Sc5Se6 in C2/m / r2SCAN meta-GGA / intrinsic (phonon-limited) resistivity along the easy transport direction at 300 K 31.78 micro-ohm cm